Simulation summary

Mg2Zn2SeS3 (C2) / r²SCAN / lowest optical phonon at the zone centre (negative if imaginary): 93.39 cm⁻¹ / mean electronic relative permittivity: 4.681 / long-wavelength refractive index (mean over directions): 2.164
TaGaAl2 (I4/mmm) / PET-OMat-S (machine-learned potential) / lowest optical phonon at the zone centre (negative if imaginary): 106.1 cm⁻¹
AgGa5Se8 (P-42m), T/K = 600 / r2SCAN+rVV10 / lattice thermal conductivity: 1.4 W/(m K) / isotopically pure lattice thermal conductivity: 1.4 W/(m K) / lattice thermal conductivity in 100 nm grains: 1.1 W/(m K) / lattice thermal diffusivity: 0.82 mm²/s / isochoric heat capacity: 1.67 MJ/(m³ K) / heat capacity weighted anharmonic linewidth percent of frequency: 3.9
NaNO (P21/c), F on O's site, site 4e at 0.03 0.15 0.86 / r2SCAN with HSE06 band edges / zero phonon line (hole capture at charge -1): 2.50 eV / relaxation energy (hole capture at charge -1): 1.45 eV / classical barrier to nonradiative capture (hole capture at charge -1): 0.19 eV
silicon ditelluride (SiTe2) (Ibam), external pressure of 6 GPa / r2SCAN+D3(BJ) / lowest optical phonon at the zone centre (negative if imaginary): 57.31 cm⁻¹
La8Ga2Ge (C2/m) / r²SCAN / plasma frequency: 2.17 eV / rms Fermi velocity: 2.44 ×10⁵ m/s / resistivity times mean free path: 27.5 ×10⁻¹⁶ Ω m² / lowest plasma frequency: 2.04 eV / highest plasma frequency: 2.38 eV / resistivity times mean free path along best axis: 24.7 ×10⁻¹⁶ Ω m²
GaZrMoO6 (P42nm) / r2SCAN+U / elastic constant (C11): 292 GPa / elastic constant (C12): 190 GPa / elastic constant (C13): 164 GPa / elastic constant (C33): 401 GPa / elastic constant (C44): 99.4 GPa / elastic constant (C66): 191 GPa
RbK3Mg2Sn2 (Pm) / r2SCAN shifted to the HSE06 gap / calculated onset above band gap: 0.37 eV / onset of direct absorption at 10 per μm: 1.46 eV / direct absorption at 589 nm: 66 per μm / efficiency of an ideal solar cell 0.5 μm thick by direct absorption: 9.2 %